compound  space group  method  total magnetic moment [μB per formula unit]
monoclinic SrCu4O3  Cm  DFT-r2SCAN  0.00